DFT results

crystal, space group, case, experiment, method, remark, result
BaLaCuTeS2, Cmcm, electrons, -, HSE06 + spin-orbit coupling, -, thermoelectric power (TEP) at 600 K with doping of 1e+18 per cubic centimetre -539 μV K⁻¹; thermoelectric power (TEP) at 600 K with doping of 1e+19 per cubic centimetre -342 μV K⁻¹; thermoelectric power (TEP) at 600 K with doping of 1e+20 per cubic centimetre -158 μV K⁻¹; thermoelectric power (TEP) at 600 K with doping of 1e+21 per cubic centimetre -44 μV K⁻¹
calcium scandium silicate, "Ia-3d, cubic", "neutral vacant Ca site, Ca-rich", -, r2SCAN meta-GGA, -, unrelaxed E_form 11.32 eV; change in net magnetisation 2 μ_B
AlMnCu2 Heusler alloy, -, -, "a = 5.949 Å (L21, 298 K)", vdW-DF-cx, -, a 5.869 Å
GaB4As3PSb, "P1, triclinic", at 12 GPa, -, HSE06 hybrid DFT, doubtful, electron band mass 0.29 m0